formula & symmetry & theory & result \\
\hline
monoclinic Ca₃GaSn₃ intermetallic & C2/m & DFT (r2SCAN) & hull distance 46 meV/atom; cohesive energy 3.33 eV/atom; D(E_F) 0.37 per eV per atom; bare electronic specific heat coefficient γ 6.02 mJ/(mol K²); crystallographic density D_x 4.64 g/cc; E_form (SOC) -0.639 eV/atom \\
orthorhombic Pd₂ZnIn₂ intermetallic & Immm & DFT (r2SCAN) & hull distance 82 meV/atom; cohesive energy 3.35 eV/atom; D(E_F) 0.38 per eV per atom; bare electronic specific heat coefficient γ 4.50 mJ/(mol K²); crystallographic density D_x 9.32 g/cc \\
tetragonal Ni₉Al₂Sb (nickel aluminum antimonide) & P4/mmm & DFT (r2SCAN) & hull distance 7 meV/atom; cohesive energy 4.62 eV/atom; D(E_F) 0.48 per eV per atom; bare electronic specific heat coefficient γ 13.6 mJ/(mol K²); crystallographic density D_x 8.48 g/cc; E_form (SOC) -0.317 eV/atom \\
rhombohedral YMgNi₁₇ intermetallic & R3m & DFT (r2SCAN) & hull distance 56 meV/atom; cohesive energy 4.53 eV/atom; D(E_F) 0.98 per eV per atom; bare electronic specific heat coefficient γ 44.1 mJ/(mol K²); crystallographic density D_x 8.08 g/cc \\
monoclinic Au₂Ge (gold germanide) & C2/m & DFT (r2SCAN) & hull distance 116 meV/atom; cohesive energy 3.46 eV/atom; D(E_F) 0.35 per eV per atom; bare electronic specific heat coefficient γ 2.46 mJ/(mol K²); crystallographic density D_x 13.95 g/cc; E_form (SOC) 0.116 eV/atom \\
Ag2AuBi & Cmcm & DFT (r2SCAN) & hull distance 124 meV/atom; cohesive energy 2.79 eV/atom; D(E_F) 0.28 per eV per atom; bare electronic specific heat coefficient γ 2.64 mJ/(mol K²); crystallographic density D_x 12.27 g/cc; E_form (SOC) 0.101 eV/atom \\
monoclinic Ca₈Rh₂Ga intermetallic & Cm & DFT (r2SCAN) & hull distance 79 meV/atom; cohesive energy 3.02 eV/atom; D(E_F) 0.82 per eV per atom; bare electronic specific heat coefficient γ 21.3 mJ/(mol K²); crystallographic density D_x 3.02 g/cc \\
ZrCoGe2 & P4/nmm & DFT (r2SCAN) & hull distance 23 meV/atom; cohesive energy 5.05 eV/atom; D(E_F) 0.43 per eV per atom; bare electronic specific heat coefficient γ 4.04 mJ/(mol K²); crystallographic density D_x 7.59 g/cc \\
monoclinic Zn₂Ga₃ intermetallic & C2/m & DFT (r2SCAN) & hull distance 112 meV/atom; cohesive energy 2.18 eV/atom; D(E_F) 0.33 per eV per atom; bare electronic specific heat coefficient γ 3.85 mJ/(mol K²); crystallographic density D_x 6.86 g/cc \\
monoclinic Ac₂CuMnO₆ (actinium copper manganese oxide) & C2/m & r²SCAN+U & hull distance 0.0 meV/atom; D(E_F) 0.11 per eV per atom; bare electronic specific heat coefficient γ 2.6 mJ/(mol K²); crystallographic density D_x 9.09 g/cc; E_form (SOC) -2.713 eV/atom \\
tetragonal ScZr₁₂In₃ intermetallic & P4/mmm & DFT (r2SCAN) & hull distance 29 meV/atom; cohesive energy 5.17 eV/atom; D(E_F) 0.98 per eV per atom; bare electronic specific heat coefficient γ 37.1 mJ/(mol K²); crystallographic density D_x 6.81 g/cc \\
hexagonal Mg₁₄TiCu intermetallic & P-6m2 & DFT (r2SCAN) & hull distance 78 meV/atom; cohesive energy 1.98 eV/atom; D(E_F) 0.40 per eV per atom; bare electronic specific heat coefficient γ 15.2 mJ/(mol K²); crystallographic density D_x 2.22 g/cc \\
monoclinic ScTi₃Pd₆ intermetallic & P2₁/m & DFT (r2SCAN) & hull distance 27 meV/atom; cohesive energy 4.93 eV/atom; D(E_F) 0.63 per eV per atom; bare electronic specific heat coefficient γ 15.0 mJ/(mol K²); crystallographic density D_x 8.79 g/cc \\
rhombohedral K₄ThPu₃Se₈ (potassium thorium plutonium selenide) & R-3m & r²SCAN+rVV10 & hull distance 0.0 meV/atom; cohesive energy 4.53 eV/atom; D(E_F) 0.59 per eV per atom; bare electronic specific heat coefficient γ 22.2 mJ/(mol K²); crystallographic density D_x 5.98 g/cc; E_form (SOC) -1.830 eV/atom \\
rhombohedral Sc₂BiS (scandium bismuth sulfide) & R3m & DFT (r2SCAN) & hull distance 132 meV/atom; cohesive energy 4.68 eV/atom; D(E_F) 0.74 per eV per atom; bare electronic specific heat coefficient γ 7.00 mJ/(mol K²); crystallographic density D_x 6.30 g/cc; E_form (SOC) -1.346 eV/atom \\
cubic Ra₂PmPtO₆ (radium promethium platinum oxide) & Fm-3m & DFT (r2SCAN) & hull distance 0.0 meV/atom; D(E_F) 0.57 per eV per atom; bare electronic specific heat coefficient γ 13.4 mJ/(mol K²); crystallographic density D_x 9.37 g/cc; total magnetization excluding 4f moments 1 μB per formula unit \\